Calculated properties

Within r²SCAN+rVV10, P21/m MoTe2(001) on P42/ncm AuI(001) is found to have a shortest interfacial contact distance of 3.75 Å and an interfacial dipole of 0.07 eV.
TaNb₂S₆ (space group C2/m, monoclinic) was studied in r²SCAN+rVV10, where its Ta 5d contribution to N(EF) in states per eV per Ta atom equals 0.55, its Nb 4d contribution to N(EF) in states per eV per Nb atom equals 0.97 and its S 3p contribution to N(EF) in states per eV per S atom equals 0.17.
Within r²SCAN+rVV10 shifted to the HSE06 gap, HgZnCl₂ (space group I4/mcm, tetragonal) is found to have a direct absorption edge (α = 10 μm⁻¹) of 1.49 eV and a η_max of an ideal 0.5 μm thick solar cell (direct transitions only) of 18.7 %.
C₃₄H₂₈Cl₄Cu₂N₂O₈ (space group P1̄, triclinic) was studied in r²SCAN+rVV10, where its n(N 2p) per atom summed over filled states equals 3.2, its occupied N 2p band center relative to the valence band maximum equals -4.86 eV, its n(H 1s) per atom summed over filled states equals 0.7, its occupied H 1s band center relative to the valence band maximum equals -6.18 eV, its n(Cu 3d) per atom summed over filled states equals 9.2 and its occupied Cu 3d band center relative to the valence band maximum equals -2.38 eV.
Al on P's site in Ca3Al2P4 (space group C2/c) (site 8f at 0.11 0.33 0.48) was studied in DD-RSH-CAM (remark: further charges may be stable), where its (0/+1) charge transition level above the VBM equals 0.72 eV, its (0/+1) charge transition level below the CBM equals 1.40 eV, its (−1/0) charge transition level above the VBM equals 1.08 eV, its (−1/0) charge transition level below the CBM equals 1.04 eV, its (−2/−1) charge transition level above the VBM equals 1.61 eV and its (−2/−1) charge transition level below the CBM equals 0.51 eV.
Ca₄ScIn₅ (space group P4/mmm, tetragonal) was studied in DFT (r2SCAN), where its Ca 3d contribution to N(EF) in states per eV per Ca atom equals 0.30, its Sc 3d contribution to N(EF) in states per eV per Sc atom equals 0.93, its In 5s contribution to N(EF) in states per eV per In atom equals 0.044 and its In 5p contribution to N(EF) in states per eV per In atom equals 0.38.
CrHfNSe2 (space group R-3m) was studied in r²SCAN+rVV10, where its volume per atom equals 17.5 Å3/atom.
Ga3In2Bi5 (space group I-4m2) (+1.6% biaxial strain in the (100) plane) was studied in DFT (LDA), where its theoretical electronic band gap equals 0.00 eV.